Computed values

At the r2SCAN+rVV10 level, Nb<sub>3</sub>SiC (Cmcm) shows a G of 127 GPa and an E-modulus of 322 GPa. According to r²SCAN, V6MoGe (Cmmm) has a G of 70.1 GPa, an E-modulus of 188 GPa, a negative ratio of transverse to axial strain of 0.34, a calculated density of 7.27 g cm⁻³, a bulk modulus −V(∂P/∂V) of 202 GPa and an A^U of 0.03. At the r²SCAN level, Ba2Al7Si (P-4m2) shows a G of 37.4 GPa, an E-modulus of 91.5 GPa, a negative ratio of transverse to axial strain of 0.22, a calculated density of 3.50 g cm⁻³, a bulk modulus −V(∂P/∂V) of 55.0 GPa and an A^U of 0.15. At the r²SCAN level, ZnO (P3m1) shows a G of 41.4 GPa, an E-modulus of 114 GPa, a negative ratio of transverse to axial strain of 0.37, a calculated density of 5.73 g cm⁻³, a bulk modulus −V(∂P/∂V) of 150 GPa and an A^U of 0.81. Experimentally, ZnO (P63mc) has a Young's modulus of 123.6 GPa (single crystal, 298 K) and a Poisson's ratio of 0.358 (single crystal). Experimentally, ZnO (wurtzite, P63mc) has a shear modulus of 43 GPa (Voigt average from measured single-crystal stiffnesses), a density of 5.675 g/cm³ (298 K, X-ray) and a bulk modulus of 142.4 GPa. According to r²SCAN, Hf4GaN2 (P63/mmc) has a G of 111 GPa and an E-modulus of 277 GPa. According to r²SCAN, La2NiGa6 (Fm-3m) has a G of 42.2 GPa, an E-modulus of 108 GPa, a negative ratio of transverse to axial strain of 0.28, a calculated density of 7.09 g cm⁻³, a bulk modulus −V(∂P/∂V) of 81.7 GPa and an A^U of 0.26. At the r²SCAN level, ErOF (R-3m) shows a G of 75.5 GPa, an E-modulus of 196 GPa, a negative ratio of transverse to axial strain of 0.30, a calculated density of 8.91 g cm⁻³, a bulk modulus −V(∂P/∂V) of 159 GPa and an A^U of 0.67. When ErOF (phase not stated) is measured, the density is 8.65 g/cm³. At the r²SCAN level, Hf<sub>4</sub>Rh<sub>5</sub>Pt (C2/m) shows a G of 74.8 GPa, an E-modulus of 200 GPa, a negative ratio of transverse to axial strain of 0.34, a calculated density of 14.3 g cm⁻³, a bulk modulus −V(∂P/∂V) of 207 GPa and an A^U of 0.19.